rhombohedral In₆NP₄As (R3)
functional: HSE06
calculated E_gap: 0.49 eV

B11 TiAg (P4/nmm), Sc substituting for Ti, 1 in 16
functional: MS-PBEl
remark: doubtful: it includes the strain energy of another functional's geometry
substitutional energy: 0.21 eV

orthorhombic BaCaZr₂O₆ (Cmmm)
functional: r²SCAN
average Bader volume per Ba atom: 21.6 Å3
average Bader volume per Ca atom: 13.6 Å3
average Bader volume per Zr atom: 9.8 Å3
average Bader volume per O atom: 14.4 Å3

monoclinic KGaP₄O₁₂ (C2/m)
functional: r²SCAN
electron effective mass: 0.61 m0